Computed values

- TiSiO4 (titanium orthosilicate) (No. 216), copper at an interstitial site: DFT-r2SCAN binding energy of one added Cu atom -2.99 eV, volume that one added Cu atom takes up -75.0 Å³, change of the cell's net moment with one Cu atom added 1 μB